Calculated properties

Formula & Symmetry & System & Method & Remark & Result & lab value \\
\hline
YCo(CN)6 & P63/mmc & - & DFT-r2SCAN & - & bulk-to-shear modulus ratio 3.56; longitudinal sound velocity 6.85 km/s; v_t 3.10 km/s; Debye-averaged speed of sound 3.49 km/s; Debye characteristic temperature 371 K; minimal lattice thermal conductivity (k_min) 0.92 W/m-K & - \\
Ga2CuPt4Mn & #123 & - & DFT-r2SCAN & - & mean Bader effective charge Q_B of Mn 1.03 e; mean Bader effective charge Q_B of Pt -0.78 e; mean Bader effective charge Q_B of Cu 0.37 e; mean Bader effective charge Q_B of Ga 0.85 e & - \\
C15H21Br3 & #146 & - & r²SCAN+rVV10 & - & ΔH_f -0.11 eV atom⁻¹ & - \\
Mg2NiIr5B2 & P4/mbm & - & DFT-r2SCAN & - & average atomic basin volume of magnesium from Bader analysis 5.0 Å3; average atomic basin volume of nickel from Bader analysis 9.9 Å3; average atomic basin volume of iridium from Bader analysis 18.8 Å3; average atomic basin volume of boron from Bader analysis 6.3 Å3 & - \\
C14H14MnN10 & P-1 & - & DFT-HSE06 & - & theoretical band gap energy E_g of the free-standing monolayer 1.90 eV & - \\
Mg3IO6 & #148 & - & r²SCAN shifted to the HSE06 gap & - & theoretical energy difference ΔE (absorption onset minus band gap) 0.40 eV; direct absorption edge (α = 10 μm⁻¹) 2.80 eV; linear absorption coefficient (direct transitions, 589 nm) 0.00 per μm; ideal solar cell efficiency for a 0.5 μm thick absorber with direct absorption only 4.2 % & - \\
CaV2O6 & C2/m & at 300 K & DFT-r2SCAN & - & κ_L,a 2.5 W/m-K; lattice thermal conductivity along the b axis 6.6 W/m-K; κ_L along c 3.3 W/m-K & - \\
alpha-spodumene (AlLiSi2O6) & - & - & DFT-r2SCAN & - & ΔH_f -3.03 eV atom⁻¹ & formation enthalpy = -730.1 kcal/mol (α spodumene, 298 K) \\
InZnCa & #194 & - & DFT-r2SCAN & metallic, and in good metals electrons carry most of the heat & bulk-to-shear modulus ratio 1.27; longitudinal sound velocity 4.27 km/s; v_t 2.65 km/s; Debye-averaged speed of sound 2.92 km/s; Debye characteristic temperature 302 K; minimal lattice thermal conductivity (k_min) 0.64 W/m-K & - \\
GdSr2O4 & #55 & - & DFT-r2SCAN & - & local magnetic moment on Gd 6.69 μ_B & - \\
Pb2Hg3Cs2S8 & #2 & - & HSE12s & - & theoretical E_g 2.07 eV & - \\
LiAg2AlF6 & Fm-3m & - & DFT-HSE06 & - & theoretical smallest direct band-gap energy E_g,dir 4.85 eV; theoretical fundamental gap including spin–orbit effects 4.17 eV; theoretical smallest direct gap including spin–orbit coupling (SOC) 4.69 eV & - \\
hexagonal praseodymium(III) oxide & - & n-type conduction & r²SCAN + spin-orbit coupling & - & thermopower S with 1e+18 carriers/cm³ at 600 K -621 μV/K; thermopower S with 1e+19 carriers/cm³ at 600 K -423 μV/K; thermopower S with 1e+20 carriers/cm³ at 600 K -233 μV/K; thermopower S with 1e+21 carriers/cm³ at 600 K -100 μV/K & - \\
AgRh5Ca2Si2 & #127 & - & DFT-r2SCAN & - & ρλ along the worst axis 26.9 ×10⁻¹⁶ Ω m² & - \\
CdCsAsSe3 & #14 & Er_Cd defect, optimal growth conditions for forming the defect & r²SCAN+rVV10 with HSE06 band edges & - & energy of formation for net charge +1 with the electron chemical potential at the VBM -0.21 eV; energy of formation for net charge 0 with the electron chemical potential at the VBM 1.57 eV; energy of formation for net charge -1 with the electron chemical potential at the VBM 3.07 eV & - \\
Na2LaYF8 & I-4m2 & - & r²SCAN shifted to the HSE06 gap & - & long-wavelength refractive index 1.47; electronic contribution to the dielectric constant 2.15; n(589 nm) 1.47; static electronic birefringence 0.008; birefringence (λ = 589 nm) 0.008; ν_d 96 & - \\
HgCu2SiTe3Se & #8 & holes in the valence band & HSE06 + spin-orbit coupling & - & thermopower S with 1e+18 carriers/cm³ at 600 K 490 μV/K; thermopower S with 1e+19 carriers/cm³ at 600 K 305 μV/K; thermopower S with 1e+20 carriers/cm³ at 600 K 158 μV/K; thermopower S with 1e+21 carriers/cm³ at 600 K 72 μV/K & - \\
Ru5Nb2Ta2 & #71 & - & DFT-PBEsol & - & ΔH_f -0.21 eV atom⁻¹ & - \\
SrEuZnTe3 & Cmcm & - & r²SCAN+rVV10 & - & average atomic basin volume of strontium from Bader analysis 21.2 Å3; average atomic basin volume of europium from Bader analysis 21.3 Å3; average atomic basin volume of zinc from Bader analysis 16.7 Å3; average atomic basin volume of tellurium from Bader analysis 45.3 Å3 & - \\
ilmenite-type manganese metagermanate & #148 & - & r²SCAN+U & - & ΔH_f -2.00 eV atom⁻¹ & - \\
Au2La3Si3 & #63 & - & DFT-r2SCAN & - & imaginary part of the interband dielectric function at 0.5 eV 41; imaginary part of the interband dielectric function at 0.75 eV 32; imaginary part of the interband dielectric function at 1 eV 21; imaginary part of the interband dielectric function at 1.25 eV 17; imaginary part of the interband dielectric function at 1.5 eV 19; imaginary part of the interband dielectric function at 2 eV 16 & - \\
Sc3Ag2 & P-3m1 & - & DFT-r2SCAN & - & atomic volume 22.5 Å³/atom & - \\
Al3Ba3As5 & #167 & v_As defect, 18e (0.63, 0, 0.25) & r²SCAN+rVV10 with HSE06 band edges & further charges may be stable & zero-phonon energy for hole capture at a centre of charge 0 1.37 eV; relaxation energy E_rel (hole capture, initial charge 0) 0.44 eV; mean phonon energy E_ph for capture of a hole by the 0 charge state 24 meV; HR factor S, lower limit (h⁺ capture, charge state 0) 18.3; classical hole capture barrier (q = 0) 0.48 eV; peak emission energy E_em for hole capture at charge 0 (if radiative) 0.92 eV & - \\
LaLi2AgP2 & #164 & uniaxial strain ε = -1.5% along [0001] & DFT-PBEsol & - & atomic volume 17.3 Å³/atom & - \\